Calculated properties

Mg2Ru12P7 (P-6) / r2SCAN / distance to the convex hull 7 meV/atom / atomisation energy per atom 5.46 eV atom⁻¹ / DOS at EF 0.39 per eV per atom / band value of the electronic specific heat coefficient 19.1 mJ/(mol K²) / density 8.45 g cm⁻³
Sr-In-Sn compound SrIn₆Sn₂ (P4/mmm) / r2SCAN / distance to the convex hull 76 meV/atom / atomisation energy per atom 2.68 eV atom⁻¹ / DOS at EF 0.41 per eV per atom / band value of the electronic specific heat coefficient 8.82 mJ/(mol K²) / density 6.50 g cm⁻³ / formation energy E_f calculated with spin–orbit coupling (SOC) -0.156 eV atom⁻¹
erbium palladium arsenide ErPdAs (Pnma) / r2SCAN / distance to the convex hull 3 meV/atom / DOS at EF 0.015 per eV per atom / band value of the electronic specific heat coefficient 0.09 mJ/(mol K²) / density 10.31 g cm⁻³
CaRh4As3 (P4/mmm) / r2SCAN / distance to the convex hull 38 meV/atom / atomisation energy per atom 4.80 eV atom⁻¹ / DOS at EF 0.40 per eV per atom / band value of the electronic specific heat coefficient 7.60 mJ/(mol K²) / density 8.32 g cm⁻³
Ca-Pd-Zn compound Ca₂PdZn₂ (C2/c) / r2SCAN / distance to the convex hull 44 meV/atom / atomisation energy per atom 2.70 eV atom⁻¹ / DOS at EF 0.49 per eV per atom / band value of the electronic specific heat coefficient 5.80 mJ/(mol K²) / density 4.78 g cm⁻³
Cu₂CdSnTeSe₃ (Cm) / r2SCAN+rVV10 / distance to the convex hull 21 meV/atom / atomisation energy per atom 3.34 eV atom⁻¹ / DOS at EF 0.004 per eV per atom / band value of the electronic specific heat coefficient 0.072 mJ/(mol K²) / density 5.88 g cm⁻³ / formation energy E_f calculated with spin–orbit coupling (SOC) -0.373 eV atom⁻¹
rubidium tin bromide Rb₃Sn₄Br₁₂ (Im3̄) / r2SCAN+rVV10 / distance to the convex hull 69 meV/atom / atomisation energy per atom 2.97 eV atom⁻¹ / DOS at EF 0.14 per eV per atom / band value of the electronic specific heat coefficient 6.3 mJ/(mol K²) / density 3.91 g cm⁻³ / formation energy E_f calculated with spin–orbit coupling (SOC) -1.164 eV atom⁻¹
V-Pd-Al compound VPd₁₂Al₃ (P4/mmm) / r2SCAN / distance to the convex hull 25 meV/atom / atomisation energy per atom 4.58 eV atom⁻¹ / DOS at EF 0.67 per eV per atom / band value of the electronic specific heat coefficient 25.3 mJ/(mol K²) / density 10.09 g cm⁻³
thallium silver mercury sulfide TlAgHg₂S₄ (I4̄2m) / r2SCAN+rVV10 / distance to the convex hull 36 meV/atom / atomisation energy per atom 2.61 eV atom⁻¹ / DOS at EF 0.004 per eV per atom / band value of the electronic specific heat coefficient 0.08 mJ/(mol K²) / density 6.87 g cm⁻³ / formation energy E_f calculated with spin–orbit coupling (SOC) -0.202 eV atom⁻¹
Ni-Pt-Al compound Ni₄PtAl₅ (P4/mmm) / r2SCAN / distance to the convex hull 30 meV/atom / atomisation energy per atom 4.96 eV atom⁻¹ / DOS at EF 0.39 per eV per atom / band value of the electronic specific heat coefficient 9.1 mJ/(mol K²) / density 7.64 g cm⁻³ / formation energy E_f calculated with spin–orbit coupling (SOC) -0.726 eV atom⁻¹
Y₆SiSe₃S₂ (C2/m) / r2SCAN / distance to the convex hull 0.0 meV/atom / atomisation energy per atom 5.56 eV atom⁻¹ / DOS at EF 0.35 per eV per atom / band value of the electronic specific heat coefficient 10.0 mJ/(mol K²) / density 5.12 g cm⁻³
Cu-Au-Ga compound Cu₁₂AuGa₃ (P4/mmm) / r2SCAN / distance to the convex hull 10 meV/atom / atomisation energy per atom 3.75 eV atom⁻¹ / DOS at EF 0.27 per eV per atom / band value of the electronic specific heat coefficient 10.4 mJ/(mol K²) / density 9.80 g cm⁻³ / formation energy E_f calculated with spin–orbit coupling (SOC) -0.082 eV atom⁻¹
lanthanum tungsten carbide La₂W₂C₃ (P2₁/c) / r2SCAN / distance to the convex hull 0.0 meV/atom / atomisation energy per atom 6.93 eV atom⁻¹ / DOS at EF 0.40 per eV per atom / band value of the electronic specific heat coefficient 6.51 mJ/(mol K²) / density 9.86 g cm⁻³ / formation energy E_f calculated with spin–orbit coupling (SOC) -0.251 eV atom⁻¹
cesium osmium tantalum oxide CsOsTaO₆ (Imma) / r2SCAN / distance to the convex hull 7 meV/atom / atomisation energy per atom 5.87 eV atom⁻¹ / DOS at EF 0.49 per eV per atom / band value of the electronic specific heat coefficient 10.44 mJ/(mol K²) / density 7.22 g cm⁻³ / formation energy E_f calculated with spin–orbit coupling (SOC) -2.115 eV atom⁻¹
MnFe3B4 (Pm) / r2SCAN / distance to the convex hull 22 meV/atom / atomisation energy per atom 5.55 eV atom⁻¹ / DOS at EF 0.46 per eV per atom / band value of the electronic specific heat coefficient 8.72 mJ/(mol K²) / density 6.69 g cm⁻³
CaCuZn11 (C2/m) / r2SCAN / distance to the convex hull 43 meV/atom / atomisation energy per atom 1.87 eV atom⁻¹ / DOS at EF 0.33 per eV per atom / band value of the electronic specific heat coefficient 10.3 mJ/(mol K²) / density 6.97 g cm⁻³